With optPBE-vdW, we obtain for CdZnAl3InO8 in Cm a unit cell volume of 316.9 Å³ and a number of formula units Z of 2.
With DFT (r2SCAN), we obtain for the lithium bismuth bromide Li3BiBr6 in C2 a unit cell volume (Z = 2) of 544.8 Å³.
Calculations on intermetallic NbWNi14 in P4/mmm with DFT (r2SCAN) yield a unit cell volume (Z = 1) of 178.7 Å³.
Calculations on tetragonal bismuth oxide bromide in P4/nmm with rev-vdW-DF2 yield a unit cell volume (6 atoms) of 127.1 Å³.
With rigid-ion Morse (force field), we obtain for the magnesium zinc oxide MgZnO2 in Cm a unit cell volume (32 atoms) of 379.1 Å³.
Calculations on Mg6In2N in Fm-3m with DFT (r2SCAN) yield a unit cell volume (Z = 4) of 689.7 Å³.
With rVV10, we obtain for Hf3TiS8 in P-3m1 a unit cell volume of 263.7 Å³, a number of formula units Z of 1 and a volume per atom of 21.97 Å³.
Calculations on GeSi3 in R3m with SevenNet-0 (machine-learned potential) yield a unit cell volume (hexagonal axes) of 253.5 Å³, a number of formula units Z of 3 and a volume per atom of 21.12 Å³.
With r2SCAN+D3(BJ), we obtain for ScS3 in P21/m a unit cell volume of 138.7 Å³ and a number of formula units Z of 2.
With EAM (force field), we obtain for intermetallic Pd2Fe3 in I4/mmm a unit cell volume of 127.5 Å³ and a number of formula units Z of 2.
With r2SCAN+U, we obtain for the nickel iridium oxide Ni2IrO5 in P21/c a unit cell volume of 315.2 Å³ and a number of atoms in the cell of 32.
With DFT (r2SCAN), we obtain for BaBe2(BO3)2 in Fddd a unit cell volume of 959.2 Å³ and a number of formula units Z of 8.
With SevenNet-0 (machine-learned potential), we obtain for Sn5SSe4 in C2/m a unit cell volume of 544.9 Å³ and a number of formula units Z of 2.
Calculations on the strontium copper silicide Sr2CuSi3 in P6/mmm with DFT (r2SCAN) yield a unit cell volume (Z = 2) of 271.1 Å³.
Calculations on intermetallic V2Fe3Co4Pd9 in P4/mmm with DFT (r2SCAN) yield a unit cell volume (Z = 1) of 240.3 Å³.
With vdW-DF3-opt1, we obtain for InGa3PAs3 in Pmm2 a unit cell volume of 188.3 Å³, a number of formula units Z of 1 and a volume per atom of 23.53 Å³.
With DFT-PBEsol, we obtain for the sodium gold cobalt oxide Na2AuCoO4 in Amm2 (remark: not the ground state) a unit cell volume of 224.5 Å³, a number of formula units Z of 2 and a volume per atom of 14.03 Å³.
Calculations on the cesium sodium rhenium nitride Cs3NaRe2N6 in Cc with DFT (r2SCAN) yield a unit cell volume of 1097 Å³ and a number of formula units Z of 4.
Calculations on TaW3Mo4Ru4Pt4 in Immm with DFT (r2SCAN) yield a unit cell volume of 479.6 Å³, a number of formula units Z of 2 and a volume per atom of 14.99 Å³.
With r2SCAN+D3(BJ)+SOC, we obtain for the thallium gallium aluminum antimonide TlGa4AlSb6 in P3m1 a unit cell volume (12 atoms) of 356.9 Å³.
With DFT-PBEsol, we obtain for intermetallic Co4Mn3Fe in Im-3m a unit cell volume (16 atoms) of 177.7 Å³.
Calculations on bcc chromium metal with DFT-PBE yield a unit cell volume of 23.10 Å³, a number of atoms in the cell of 2 and a volume per atom of 11.55 Å³.
With DFT-PBEsol, we obtain for Ag3AuC4N4S4 in Pm a unit cell volume of 318.5 Å³, a number of atoms in the cell of 16 and a volume per atom of 19.91 Å³.
Calculations on Zn3CdTeSe2S in Cm with Stillinger-Weber (force field) yield a unit cell volume of 394.6 Å³ and a number of formula units Z of 2.